Compound & Space group & System & Method & Result \\
\hline
Cd₄MgTe₅ & I-4m2 & neutral cadmium vacancy (V_Cd) & r²SCAN+rVV10 & change of the net moment by a vacancy 0.00 μB \\
LuHOSe & P21/m & - & DFT (PBEsol) & lowest optical phonon at the zone centre (negative if imaginary) 69.89 cm⁻¹; mean electronic relative permittivity 5.817; long-wavelength refractive index (mean over directions) 2.412 \\
PdCrN₄H₁₂O₄ & I4₁/amd & - & r²SCAN+rVV10 & shear modulus 9.3 GPa; Young's modulus 25.6 GPa; Poisson ratio 0.38; density 2.42 g/cm³; hydrostatic bulk modulus 33.2 GPa; universal anisotropy index 11 \\
skippenite (Bi2TeSe2) & R-3m & V on Bi's site & the study of a defect in HSE06 (with r²SCAN+rVV10's lattice and size correction) & defect's acceptor level by HSE06, above the valence-band top 0.56 eV; defect's deepest level by HSE06, from the nearer band edge 0.56 eV \\
Bi₂Pd₅ & C2/m & - & r2SCAN meta-GGA & states at the Fermi level 0.40 per eV per atom \\
Mg3ZnGa4 & Immm & - & r2SCAN meta-GGA & volume 19 Å³/atom \\
Ga₂CuLiSe₂S₂ & C2 & - & M11 & calculated band gap 7.2 eV \\
AcYCs₂S₄ & P2/m & - & r²SCAN+rVV10 shifted to the HSE06 gap & refractive index at 589 nm (perpendicular to the ab plane) 2.16; refractive index at 589 nm (along b) 2.23; refractive index at 589 nm (along a) 2.24 \\
La2Cu3Ga5 & P-4m2 & - & r2SCAN meta-GGA & electrons per atom (filled shells, La 5d) 2.2; band centre from the Fermi level (filled shells, La 5d) -2.23 eV; electrons per atom (filled shells, La 4f) 0.1; band centre from the Fermi level (filled shells, La 4f) -1.71 eV; electrons per atom (filled shells, Cu 3d) 9.7; band centre from the Fermi level (filled shells, Cu 3d) -3.11 eV \\
AgNiLaSi₂ & P4/nmm & - & r2SCAN meta-GGA & shear modulus 67.4 GPa; Young's modulus 169 GPa; Poisson ratio 0.25; density 6.76 g/cm³; hydrostatic bulk modulus 115 GPa; universal anisotropy index 0.22 \\
TiTaNi14 & P4/mmm & - & r²SCAN with spin–orbit coupling & spin magnetisation 0.37 T \\
Pt2PdSi & Cmcm & - & r2SCAN meta-GGA & formation energy -0.6 eV/atom \\
Ti₃Se₂ & I4/mmm & two-dimensional crystal, 1 layer & DFT-LDA & cleavage energy 0.3 J/m2 \\
rhombohedral chromium(III) selenide & R-3 & -1% biaxial strain in the (0001) plane & DFT (PBEsol) & magnetic moment 1.2 μB/atom \\
ZrScY₂O & P4/mmm & - & r2SCAN meta-GGA & field gradient Vzz (Y) 4.61 ×10²¹ V/m²; field gradient's asymmetry (Y) 0.43; field gradient Vzz (Sc) 2.02 ×10²¹ V/m²; field gradient's asymmetry (Sc) 0.00; quadrupole coupling size (Sc) 10.7 MHz; highest NQR line (Sc) 2.30 MHz \\
ScTi2ZnC & P4/mmm & - & r2SCAN meta-GGA & absorption of a small sphere in water (400 to 700 nm) 14 μm²/μm³; absorption of a small sphere in water (700 to 1350 nm) 4.4 μm²/μm³ \\